Hg5ZnSe2Te4 (P3m1) was studied in vdW-DF-C09, where its computed energy band gap equals 0.0 eV.
Within r2SCAN, Sc2Zr4Ga3N3 (C2/c) is found to have a computed energy band gap of 0.0 eV.
orthorhombic C₈H₄CuN₂O₄ (Pnma) was studied in HSE06, where its computed energy band gap equals 2.3 eV.
trigonal MnTcBr₆ (P3̄1m) was studied in r²SCAN+U+rVV10, where its computed energy band gap equals 1.4 eV.